Simulation summary

r2SCAN gives Rh3NbGe2 in #123 (remark: without LO-TO splitting) a highest-frequency Γ mode without LO–TO splitting of 216 1/cm.
a learned potential predicts that melt-quenched amorphous Si0.81Mg0.19OxNy (N/(N+O) = 0.18) has a mass per unit volume of 2.523 g/cm3, a number density (ρ_N) of 75.793 atoms/nm³ and a mean coordination number (CN) of cations of 4.126.
r2SCAN+U predicts that CoCm2(SO4)2(TeO3)2 in #2 has an average Bader volume of Co of 8.9 Å3, a mean atomic basin volume of curium from Bader analysis of 16.9 Å3, an average Bader volume of Te of 19.7 Å3, an average Bader volume of S of 3.5 Å3 and an average Bader volume of O of 15.1 Å3.
PBE0 predicts that Ag2NaKC4N4 in #10 has a lowest Γ-point phonon frequency excluding acoustic modes (imaginary reported as negative) of 23.73 1/cm.
r2SCAN predicts that AlSrB3O7 in #67 has a highest LO frequency of the IR-active modes of 1383 1/cm.
HSE06 predicts that Be2C in Fm-3m has a calculated VBM–CBM gap of 1.9 eV.
r2SCAN predicts that Na4GeO3 in Cc has an atomic volume of 15 Å^3/atom.
PBEsol predicts that BaLa in P-3m1 has a lowest Γ-point phonon frequency excluding acoustic modes (imaginary reported as negative) of 21.87 1/cm.